| Crystal | Symmetry | Theory | Cell volume V [Å³] | Number of formula units Z | Volume per atom [Å³] |
|---|---|---|---|---|---|
| antiperovskite Ba3SnO | Pm-3m, cubic | LAK | 170.4 | 1 | 34.07 |
| Ir2BeSi | Fm-3m | DFT-r2SCAN | 189.1 | 4 | 11.82 |